Q: What does r2SCAN with HSE06 band edges give for interstitial O in CsNaTiO3 in Cmcm (at the chemical potential limit most favorable to the defect)?
A: The formation energy with Fermi level in mid gap is 2.14 eV.